Sc2MnCo (Fm-3m) by r²SCAN => formation energy from the elements -0.15 eV per atom
B2 CoBe by r²SCAN => formation energy from the elements -0.17 eV per atom
chalcopyrite CuAlS2 (I-42d) by r²SCAN => formation energy from the elements -0.98 eV per atom
LaNi3In2 (P6/mmm) by r²SCAN => formation energy from the elements -0.31 eV per atom
Ti2CuAl (I4/mmm) by PET-OMat-S (machine-learned potential) => formation energy from the elements -0.24 eV per atom
CdZr(AsO4)2 (I-4m2) by HSE06 => formation energy from the elements -1.85 eV per atom
tetragonal Pd6SnPo2 (I4mm) by r²SCAN => formation energy from the elements -0.35 eV per atom
trigonal Pb2CdTe3 (P-3m1) by PET-OMat-S (machine-learned potential) => formation energy from the elements -0.37 eV per atom
orthorhombic scandium oxyfluoride (ScOF) (Pca21) by r²SCAN => formation energy from the elements -4.06 eV per atom
rhombohedral TiW2C3 (R3m) by r²SCAN => formation energy from the elements -0.43 eV per atom
rhombohedral K2InIO6 (R3) by GGA-PBE => formation energy from the elements -1.13 eV per atom
triclinic Na2VIO7 (P-1) by r²SCAN+U => formation energy from the elements -1.52 eV per atom
rhombohedral DyLuS3 (R3) by r²SCAN => formation energy from the elements -2.35 eV per atom
Al4Sb2O9 (R-3) by r²SCAN => formation energy from the elements -2.67 eV per atom
tetragonal HgInAlTe4 (I-4) by r²SCAN => formation energy from the elements -0.44 eV per atom
monoclinic RbGaS2 (C2/c) by r²SCAN+rVV10 => formation energy from the elements -1.21 eV per atom
cubic RbBaAlF6 (F-43m) by r²SCAN+rVV10 => formation energy from the elements -3.90 eV per atom
SnAsBr (P3m1) by r²SCAN+rVV10 => formation energy from the elements -0.35 eV per atom
tetragonal BaAuSF (P4/nmm) by GGA-PBEsol => formation energy from the elements -1.94 eV per atom
orthorhombic TaOs (Cmcm) by GGA-PBE => formation energy from the elements -0.15 eV per atom
rhombohedral Na5Sr4Nb7O24 (R3) by r²SCAN => formation energy from the elements -2.92 eV per atom
orthorhombic BaYCuTe3 (Cmcm) by r²SCAN+rVV10 => formation energy from the elements -1.48 eV per atom
monoclinic Y3Ni2Ge4 (C2/m) by r²SCAN => formation energy from the elements -0.83 eV per atom
rhombohedral AgCd(NO2)3 (R3) by r²SCAN => formation energy from the elements -0.30 eV per atom
monoclinic KLaPt2S6 (C2/m) by r²SCAN => formation energy from the elements -1.04 eV per atom
cubic Ca6PtO8 (Fm-3m), NM calculation by r²SCAN+rVV10 => formation energy from the elements -2.80 eV per atom
tetragonal ZrHgSnTe (P4/nmm) by r²SCAN => formation energy from the elements -0.54 eV per atom
orthorhombic MgNi5P3 (Cmcm) by r²SCAN => formation energy from the elements -0.52 eV per atom
orthorhombic aluminum monosulfide (AlS) (Pnnm) by r²SCAN+rVV10 => formation energy from the elements -0.96 eV per atom
rhombohedral Y3AsS2 (R-3m) by r²SCAN => formation energy from the elements -2.05 eV per atom
Rb3Lu2Br9 (P-3m1) by r²SCAN+rVV10 => formation energy from the elements -2.05 eV per atom
tetragonal Th2Cu (I4/mcm) by r²SCAN => formation energy from the elements -0.08 eV per atom